ErCoSi(100) slab in No. 62, top layer Er, then Co by DFT (r2SCAN) (remark: 4f moments left out) -> local magnetic moment of the topmost Co atoms 0.67 μB